DFT results

With DFT-PBEsol, we obtain for GaY$_{2}$Si$_{2}$ in Immm, orthorhombic a unit cell volume (10 atoms) of 198.3 Å³ and a volume per atom of 19.83 Å³.

Calculations on Hf$_{2}$N$_{2}$O in I4/mmm, tetragonal with DFT-PBEsol yield a cell volume V of 170.1 Å³ and a number of formula units Z of 2.

Calculations on Nb3Si2 in P4/mbm with DFT-HSE06 yield a cell volume of 156.9 Å³ and a number of formula units Z of 2.

Calculations on CsOH·2H$_{2}$O in P4mm, tetragonal with r2SCAN+rVV10 yield a cell volume (Z = 1) of 97.11 Å³.

Calculations on Hf$_{2}$N$_{2}$S in Immm, orthorhombic with DFT-PBE yield a volume of the unit cell (Z = 2) of 165.6 Å³.

With GFN1-xTB (tight binding), we obtain for germanium-II a unit-cell volume of 76.94 Å³, a number of atoms in the cell of 4 and a volume per atom of 19.23 Å³.

With DFT-r2SCAN, we obtain for PdAs in Pnma, orthorhombic a volume of the unit cell of 138.4 Å³ and a number of formula units Z of 4.

Calculations on Ni$_{2}$SrBaO$_{6}$ in P$\bar{6}$m2, hexagonal with PBEsol+U yield a volume of the conventional unit cell of 120.4 Å³, a number of formula units Z of 1 and a volume per atom of 12.04 Å³.